| Crystal | Space group | Case | Method | Surface electron affinity (EA) [eV] |
|---|---|---|---|---|
| SbO5P(110) surface | C2/c | outermost layer O, subsurface P, from the bulk band edges | r2SCAN | 7.53 |
| ThTe2I2(11-2) surface | C2/m | outermost layer TeI, subsurface Th, from the bulk band edges | HSE06 | 4.28 |
| Al2Ba3P4(011) surface | Pnma | outermost layer Ba, subsurface P, from the bulk band edges | r2SCAN+rVV10 | 1.39 |
| TlKI2(11-20) surface | R-3m | 7.4 Å film | r2SCAN | 2.30 |
| In2Te2Se(010) surface | Cc | outermost layer TeSe, subsurface In, from the bulk band edges | r2SCAN+rVV10 | 4.16 |
| CsNO3-II(11-20) surface | - | outermost layer O (out of 3 O), subsurface O, CsN (out of Cs3N3O2), a half-occupied layer of O and 2 O, from the bulk band edges | r2SCAN | 2.13 |
| AlZnAg2F7 weberite(011) surface | - | outermost layer F, subsurface F and 2 F, from the bulk band edges | r2SCAN | 5.56 |
| cubic perovskite SrGeO3(100) surface | - | outermost layer a half-occupied layer of SrO, subsurface GeO2, from the bulk band edges | HSE06 | 4.06 |